Calculated properties

compound & symmetry & case & functional & result \\
\hline
Sc2GaAlN4 & R3m & - & PET-MAD-S 1.6 (machine-learned potential) & B$_{0}$ 229 GPa \\
Bi$_{8}$B$_{27}$O$_{36}$F$_{9}$ & P1 & - & r2SCAN+rVV10 & density 4.28 g/cc; energy relative to competing phases 49 meV/atom; energy of cohesion 6.10 eV atom⁻¹ \\
TaSiC$_{2}$ & P6$_{3}$mc & - & DFT (LDA) & lowest optical phonon frequency at Γ (imaginary shown as negative) 64.79 cm-1 \\
WTiC2 & P-6m2 & - & DFT (r2SCAN) & basal-plane ρλ 12.35 10⁻¹⁶ Ω m²; (ρλ)_c 15.04 10⁻¹⁶ Ω m² \\
Sb$_{2}$Se$_{3}$ & Pnma & ultrathin sheet, 1-layer slab & MACE-MPA-0+D3(BJ) (machine-learned potential) & energy of cleavage 0.52 J m⁻² \\
AgCd & Pm$\bar{3}$m & - & DFT (r2SCAN) & mean density of states in a window of roughly ±0.2 eV centred on E$_{F}$ 0.241 states/eV per atom; mean Fermi velocity ⟨v$_{F}$⟩ 16.16 10⁵ m/s; arithmetic mean of the Voigt and Reuss shear moduli 18.59 GPa; E$_{VRH}$ 52.10 GPa; C11 90.64 GPa; C12 86.25 GPa \\
Cs$_{3}$BiCl$_{6}$ & Fm$\bar{3}$m & - & r2SCAN+rVV10 & net spin moment 0.00 μB/atom \\
Nb$_{2}$W$_{2}$CN & P4mm & - & RPBE & mean density of states in a window of roughly ±0.2 eV centred on E$_{F}$ 0.357 states/eV per atom \\